Simulation summary

Task: estimate the r2SCAN with HSE06 band edges result for interstitial Sn in Ba2Sn in Pnma (in the growth that favours it most) (remark: further charges may be stable).
Answer: formation energy ΔEf with the Fermi level at the center of the bandgap 1.70 eV

Q: What does r2SCAN+rVV10 give for Na2TlGaBr4 in P2/m, No. 10?
A: The effective electron mass at 7° to the ab-plane normal is 0.48 m_0 and the me* perpendicular to that axis is 0.68 m_0.

Task: estimate the r2SCAN result for the neutral V_{W} defect in russellite bismuth tungsten oxide (W-rich).
Answer: ΔM_tot 0.0 μ_B

Task: estimate the r2SCAN result for V12WAl3 in Pmmm, No. 47.
Answer: N_3d(EF) of V in states/(eV·V atom) 1.37, N_5d(EF) of W in states/(eV·W atom) 0.29 and N_3p(EF) of Al in states/(eV·Al atom) 0.22

Task: estimate the SOGGA result for AuCu4Ag2In2 in C2/m, No. 12.
Answer: density of states N(E) averaged over approximately EF ± 0.2 eV 0.268 states/eV per atom

Q: What does r2SCAN+rVV10 with HSE06 band edges give for orthorhombic Ba2ZnBi2 (110) with a rhombohedral Pt2Te3 (0001) overlayer (remark: this method failed a lab check: a barrier's change between two metals on one substrate)?
A: The n-type Schottky barrier height is 0.49 eV and the p-type Schottky barrier height is -0.46 eV.

Q: What does r2SCAN+U give for ZnMn2O4 in I41/amd?
A: The largest atom-resolved magnetic moment is 3.33 μ_B, the μ0M is 0.00 T and the energy of the lowest non-ferromagnetic order relative to the ferromagnetic state is -44 meV per magnetic atom.

Q: What does r2SCAN give for La3Al2Sn3 in Cmcm?
A: The Al–Sn nearest-neighbor distance is 2.77 Å, the La–Sn nearest-neighbor distance is 3.31 Å and the La–Al nearest-neighbor distance is 3.33 Å.

Task: estimate the vdW-DF-cx result for tantalum(IV) selenide in P63/mmc, No. 194.
Answer: energy barrier for interlayer sliding 3.02 meV/Å^2 and interlayer sliding barrier (at the harder gap if there are two) 3.02 meV/Å^2

Q: What does r2SCAN with hybrid band edges give for the GaN/a-Er0.9Si0.1O1.13N0.28 interface (remark: a learned potential made the glass; 4f levels left out)?
A: The hole injection barrier is -0.693 eV.

Q: What does r2SCAN give for MnCrN2 in I-42d, No. 122?
A: The average QTAIM charge of Mn is 1.33 e, the average QTAIM charge of Cr is 1.63 e and the average QTAIM charge of N is -1.48 e.

Q: What does r2SCAN give for BaIr2Zn in R3m?
A: The calculated E_gap with SO coupling is 0.00 eV.

Q: What does r2SCAN+U give for Mg2MnWO6 in P21/c, No. 14?
A: The b-axis hole mass mh,b is 2.4 m_0, the hole effective mass at 11 degrees from the crystallographic c direction is 18 m_0 and the valence-band hole effective mass at an angle of 11° to the reciprocal axis a* is 33 m_0.

Task: estimate the r2SCAN result for Ta2Ir2In in P4/mbm, No. 127.
Answer: magnitude of e²qQ/h at the In site 5.48 MHz and highest nuclear quadrupole resonance frequency of indium 0.913 MHz

Q: What does HSE06 give for the Ti_{Sn} defect in La4SnSe3 in I4/mmm, No. 139 (1 in 4)?
A: The total spin magnetic moment of the cell is 2.616 μ_B and the max. atomic spin moment ms is 1.953 μ_B.

Task: estimate the r2SCAN+rVV10 with HSE06 band edges result for the V_{Cd} defect in MgCd3Te4 in I-42m, No. 121 (site 4d at 0 0.5 0.25) (remark: further charges may be stable).
Answer: emission linewidth at 300 K for electron capture by the -1 charge state 0.33 eV

Q: What does r2SCAN give for WMo6Cr in P4/mmm, No. 123?
A: The elastic constant C11 is 412 GPa, the elastic constant C12 is 197 GPa, the elastic constant C13 is 144 GPa, the elastic constant C33 is 478 GPa, the elastic constant C44 is 107 GPa and the elastic constant C66 is 165 GPa.

Task: estimate the PBEsol result for Nb4ZnC2As in P-6m2, No. 187 (-0.75% biaxial strain in the (0001) plane).
Answer: V/N 14 Å^3/atom

Q: What does r2SCAN+rVV10 give for CuAu2F8 in P-1?
A: The average electron effective mass is 3.30 m_0.

Q: What does r2SCAN give for CoIrGe2 in Pmn21, No. 31 (+2% uniaxial strain along [010], other dimensions held) (remark: without LO-TO splitting)?
A: The top zone-centre optical mode is 276 cm-1.

Task: estimate the r2SCAN+rVV10 result for MgCd4S5 in R3m, No. 160 (at 300 K).
Answer: cutoff frequency for 50% of the phonon heat transport 38 cm-1 and cutoff frequency for 90% of the phonon heat transport 120 cm-1

Task: estimate the r2SCAN result for the (001) surface plane of ScRu2Al in P4/mmm, No. 123 (terminated by 2 Ru over ScAl).
Answer: WF 4.5 eV

Task: estimate the r2SCAN result for Ni5Rh5Pt2 in C2/m, No. 12.
Answer: m(Pt) 0.41 μ_B

Task: estimate the r2SCAN+rVV10 result for SnMoS2Se2 in Pm, No. 6.
Answer: heat of formation -0.5 eV per atom

Q: What does HSE12s give for wurtzite indium monoantimonide (+2.4% uniaxial strain along [0001]) (remark: doubtful: the k-mesh, or the interpolation on it, may be too coarse)?
A: The strain energy per atom is 5.637 meV/atom and the uniaxial stress (tension positive) is 2.334 GPa.

Task: estimate the r2SCAN result for BaSrLaBiO6 in Pc, No. 7.
Answer: hydrostatic pressure coefficient of the energy gap 59.8 meV/GPa, calculated slope of Eg versus the natural logarithm of volume -6.41 eV, calculated hydrostatic deformation potential of the lowest direct gap (dE/d ln V) -6.17 eV and incompressibility K 107 GPa

Q: What does r2SCAN give for KMo4S8 in P-1, No. 2?
A: The G-modulus is 21 GPa and the Young's modulus (Y) is 53 GPa.

Task: estimate the r2SCAN+rVV10 result for C28H24Co2N6O12 in P-1, No. 2.
Answer: magnetization M 0.0 Bohr magnetons per atom

Task: estimate the Stillinger-Weber (force field) result for β-HgS in F-43m (+3.6% uniaxial strain along [110]).
Answer: strain energy per atom 6.653 meV/atom and uniaxial stress (tension positive) 2.365 GPa

Task: estimate the r2SCAN result for Ba2YF7 in P21/c, No. 14 (at 300 K).
Answer: single-grain lattice thermal conductivity κl (a axis, 100 nm grain) 1.1 W/m-K, lattice thermal conductivity κL of an individual 100 nm crystallite along the b axis 1.1 W/m-K and c-axis κph within one 100 nm crystallite 1.2 W/m-K

Task: estimate the r2SCAN+U result for SrMnO(BO3) in Pnma, No. 62 (at 300 K).
Answer: frequency at which the normalised accumulated lattice thermal conductivity for 100 nm crystallites reaches 50% 73 cm-1 and frequency at which the normalised accumulated lattice thermal conductivity for 100 nm crystallites reaches 90% 340 cm-1

Q: What does r2SCAN give for LaGeS3 in P21/c, No. 14 (at 300 K)?
A: The single-grain lattice thermal conductivity κl (a axis, 100 nm grain) is 0.96 W/m-K, the lattice thermal conductivity κL of an individual 100 nm crystallite along the b axis is 1.1 W/m-K and the c-axis κph within one 100 nm crystallite is 0.98 W/m-K.